DFT results

tetragonal MgCrO₄ (magnesium chromate) (space group I4̄, no. 82)
functional: r2SCAN+U
conventional cell volume (12 atoms): 274.2 Å³

hexagonal Sn₂Ni₂VTa (space group P6₃/mmc, no. 194)
functional: r2SCAN meta-GGA
unit cell volume (12 atoms): 187.0 Å³
volume per atom: 15.58 Å³

rhombohedral CrSb₃Se₈ (space group R3̄m, no. 166)
functional: r2SCAN+rVV10
unit cell volume (hexagonal axes, Z = 3): 915.4 Å³

beta-gallium oxyhydroxide
functional: r2SCAN meta-GGA
volume of the unit cell: 63.04 Å³
number of formula units Z: 2

rhombohedral ZnK₄As₂ (space group R3̄m, no. 166)
functional: r2SCAN+rVV10
cell volume (hexagonal axes, 21 atoms): 748.6 Å³

tetragonal Ti₄CN (space group I4̄m2, no. 119)
functional: DFT (PBEsol)
unit cell volume: 152.7 Å³
number of formula units Z: 2
volume per atom: 12.72 Å³

rhombohedral Cu₇AgO₄ (space group R3̄m, no. 166)
functional: DFT (PBE)
unit cell volume (hexagonal axes, Z = 3): 498.3 Å³

Mg12As3N5 (space group Ia-3d)
functional: r2SCAN+rVV10
unit cell volume: 2570 Å³
number of formula units Z: 8
volume per atom: 16.06 Å³

rhombohedral H₂HfWO₆ (space group R3̄, no. 148)
functional: PET-MAD-S 1.6 (machine-learned potential)
volume of the conventional unit cell (hexagonal axes, 30 atoms): 270.5 Å³

triclinic NaV₃B₂O₁₂C₂ (space group P1̄, no. 2)
functional: r2SCAN meta-GGA
cell volume V (Z = 1): 189.0 Å³

hexagonal Zn₃Tl₂N₂Te (space group P6/mmm, no. 191)
functional: DFT-LDA
unit-cell volume (Z = 1): 191.9 Å³

monoclinic AuK₅Br₄ (space group C2/m, no. 12)
functional: DFT (PBEsol)
cell volume (20 atoms): 707.9 Å³